We ran DFT (r2SCAN) on orthorhombic SrZn2O3 (Immm, No. 71) and found that its magnetic moment per formula unit is 0.00 μB.

We ran MS2 on TiCo2In (Fm-3m) (remark: other calculations of this phase find no net moment) and found that its total magnetic moment is 1.05 μB/formula unit.

We ran HSEsol on Cs2HgThI6 (Fm-3m) and found that its total spin moment is 0.00 μB/formula unit.

When tetragonal MnS (I-4m2, No. 119) is calculated with SCAN, the total spin moment is 0.00 μB per formula unit.

When tetragonal Mn6Cd2CN (P4/mmm, No. 123) is calculated with DFT (r2SCAN) (remark: another spin order may be lower), the total spin moment is 20.88 μB/formula unit.

We ran DFT (r2SCAN) on monoclinic Ti2AgSi2 (C2/m, No. 12) and found that its net moment per formula unit is 0.00 μB.

We ran DFT (r2SCAN) on hexagonal Nb2Co3Ga (P63/mmc, No. 194) and found that its magnetic moment is 6.43 μB per formula unit.

When delafossite AgScO2 is calculated with DFT (r2SCAN), the total spin moment is 0.00 μB/formula unit.